non-crystalline Ge–As–Se (7 at.% Ge, 31 at.% As and 62 at.% Se) / r²SCAN with HSE06's shift (remark: a learned potential made the glass; this method failed a lab check: Tauc gap, between like materials) / calculated Tauc gap 1.730 eV
non-crystalline hafnium barium oxide (Ba/(Hf+Ba) = 0.23) / r²SCAN with HSE06's shift (remark: a learned potential made the glass) / calculated Tauc gap 5.521 eV / refractive index at 633 nm 1.994
non-crystalline Si–Sb–Se (20 at.% Si, 6 at.% Sb and 74 at.% Se) / r²SCAN with HSE06's shift (remark: a learned potential made the glass; this method failed a lab check: Tauc gap, between like materials) / calculated Tauc gap 1.779 eV
amorphous Ge24Ga19Te57 / r²SCAN with HSE06's shift (remark: a learned potential made the glass; this method failed a lab check: Tauc gap, between like materials) / calculated Tauc gap 0.681 eV